DFT results

compound & symmetry & case & theory & computed energy gap [eV] \\
\hline
K$_2$Pd$_3$PtSe$_6$ & P$\bar{3}$m1, #164 & - & hybrid DFT (HSE06) & 1.79 \\
Ag$_5$Te$_2$Cl & C2/m, #12 & - & DFT (r2SCAN) & 1.30 \\
Zn$_2$SnGeP$_4$ & I$\bar{4}$, #82 & - & r2SCANh & 1.94 \\
Rb3NaW2O8 & P-3m1 & - & hybrid DFT (HSE06) & 6.49 \\
Sc$_4$AuCuAgCd & R$\bar{3}$m, #166 & SL with (m, n) = (2, 2) & optPBE-vdW & 0.00 \\
MgTeO$_4$ & P2$_1$/c, #14 & - & hybrid DFT (HSE06) & 3.30 \\
AgInSiS4 & I-4 & - & DFT (r2SCAN) & 2.16 \\
Ta$_2$Se$_9$ & C2/c, #15 & - & hybrid DFT (HSE06) & 1.11 \\
CsRbPtH$_2$ & R3m, #160 & - & HISS & 3.36 \\
MgZrRuRh & F-43m & - & HSEsol & 0.00 \\
YAsP4 & P21/m & - & G0W0 with spin-orbit coupling & 0.82 \\
(100)-oriented Cs$_3$Rb$_2$I$_5$ surface & C2/m, #12 & 22.9 Å slab & hybrid DFT (HSE06) & 3.82 \\